Calculated properties

Task: estimate the r²SCAN + spin-orbit coupling result for hole transport in bismuth arsenate (BiAsO₄) (I4₁/a, No. 88).
Answer: largest ratio of power factor to scattering time at 300 K 17 ×10¹⁰ W/(m K² s), largest ratio of power factor to scattering time at 600 K 35 ×10¹⁰ W/(m K² s) and largest ratio of power factor to scattering time at 900 K 46 ×10¹⁰ W/(m K² s)